Calculated properties

Compound & Space group & Case & Functional & Remark & Result \\
\hline
monoclinic HfO2 & P21/c & interstitial Mg & DD-RSH-CAM & further charges may be stable & zero phonon line (hole capture at charge +1) 5.82 eV; relaxation energy (hole capture at charge +1) 0.99 eV; emission peak if radiative (hole capture at charge +1) 4.83 eV; emission width at 300 K (hole capture at charge +1) 0.65 eV \\
SnAl2Sr3O9 & P-3m1, No. 164 & O_i× center, 45-atom supercell & DFT-r2SCAN & - & largest shift of a host atom 0.657 Å \\
Rh2Hf & Cmmm, No. 65 & - & DFT-r2SCAN & - & wavelength (dip in reflectance) 440 nm; reflectance (dip in reflectance) 50 % \\
URa2O3N & Immm, No. 71 & - & DFT-r2SCAN & One compound that might be among its lowest competing phases, Ra17U11O42 (structure by analogy, space group P-1, with 70 atoms in its primitive cell), went uncalculated, so the energy above the hull may be too low & energy above hull 0.0 meV/atom \\
Cs2SnI6O18 & R-3, No. 148 & - & DFT-r2SCAN & - & bulk modulus 25 GPa \\
CuTiSc & P4/nmm, No. 129 & - & DFT-r2SCAN & - & states at the Fermi level 1.16 per eV per atom \\
Bi2Sn2Ag3Cu3 & Pm, No. 6 & - & DFT-HSE06 & - & calculated band gap 0.00 eV \\
Cs2Te5 & Cmcm, No. 63 & holes & HSE06 with spin–orbit coupling & - & Seebeck coefficient at 300 K (doping 1e+18 per cm³) 412 μV/K; Seebeck coefficient at 300 K (doping 1e+19 per cm³) 220 μV/K; Seebeck coefficient at 300 K (doping 1e+20 per cm³) 74 μV/K; Seebeck coefficient at 300 K (doping 1e+21 per cm³) 50 μV/K \\
AlGaCu2Sr2O7 & Ima2, No. 46 & - & DFT-r2SCAN & - & energy above hull 78 meV/atom; cohesive energy 5.10 eV/atom; density 5.29 g/cm³ \\
CoSb2-type RhP2 & - & (010) face, terminated by P over Rh, from the bulk band edges & DFT-HSE06 & - & surface electron affinity 4.98 eV \\
Sr2Se3 & I4_1md, No. 109 & at 1 GPa & DFT-PBEsol & - & lowest optical phonon at the zone centre (negative if imaginary) 22.41 cm⁻¹ \\
C32H28F6N8O4Zn & P-1, No. 2 & - & r²SCAN+rVV10 & - & bulk modulus 15 GPa \\
MnBaKO4 & Pnma, No. 62 & - & DFT-HSE06 & - & sizes of the largest moments within atomic spheres (Mn) 1.55 μB \\
1T-PtS2 & P-3m1, No. 164 & - & r²SCAN with spin–orbit coupling & The undoped crystal's own electrons and holes change the coefficient by 10 μV/K or more up to 10¹⁸ per cm³ at 600 K and up to 10¹⁹ at 900 K, and the second set's often at heavier doping and lower temperature too. Those values, of which some even have their sign reversed, hang on the gap, and on giving electrons and holes the same relaxation time. r2SCAN usually makes a gap too narrow. HSE06 gives these bands a gap of 1.30 eV & undoped conductivity over relaxation time (a, 600 K) 0.0069 ×10¹⁸ per Ω m s; undoped conductivity over relaxation time (a, 900 K) 0.21 ×10¹⁸ per Ω m s; undoped conductivity over relaxation time (c, 600 K) 0.0063 ×10¹⁸ per Ω m s; undoped conductivity over relaxation time (c, 900 K) 0.18 ×10¹⁸ per Ω m s \\
zinc-blende BN & - & interstitial fluorine diffusion, q=-1 & DFT-HSE06 & r2SCAN's barrier changed by -0.42 eV from the smaller supercell to the larger, so it may not be converged in the cell's size & migration barrier (in all three dimensions) 1.13 eV \\
Rb2CePaS4 & P2/m & - & r²SCAN+rVV10 & - & energy of formation -1.91 eV/atom \\
YGd7O12 & I2_12_12_1, No. 24 & - & DFT-r2SCAN & - & hole mass (along a) 6.1 m_e; hole mass (along c) 7.3 m_e; hole mass (along b) 18 m_e \\
InZnAuBa & R3m, No. 160 & - & DFT-PBEsol & - & elastic Debye temperature 171.1 K \\
CaMgTe2 & P4/mmm, No. 123 & - & AFQMC & - & cohesive energy 3.432 eV/atom \\
La4CNF2 & P2/m, No. 10 & - & DFT-r2SCAN & - & mean Bader charge (La) 1.44 e; mean Bader charge (C) -2.08 e; mean Bader charge (N) -1.86 e; mean Bader charge (F) -0.91 e \\
Ni3MoTi4 & Cmmm, No. 65 & - & DFT-r2SCAN & - & shear modulus 51.1 GPa; Young's modulus 139 GPa \\
chalcopyrite GaCuS2 & - & - & revPBE & - & energy of formation -0.54 eV/atom \\
tetragonal YSi2 & - & Ti_Y center, 1/10 substitution & r²SCAN-L & - & density of states within about 0.4 eV of the Fermi level 0.458 states/eV per atom \\
Sc4PI5 & C2/m, No. 12 & - & r²SCAN+rVV10 & - & mean Bader basin volume (Sc) 12.3 Å³; mean Bader basin volume (P) 29.6 Å³; mean Bader basin volume (I) 41.5 Å³ \\